r²SCAN gives Sr2Cu5F14 (C2/c) an enthalpy of formation of -2.51 eV atom⁻¹.

r2SCAN+rVV10 predicts that nickel(II) metavanadate (NiV2O6) (C2/c) has a largest on-site spin moment of 1.682 μ_B.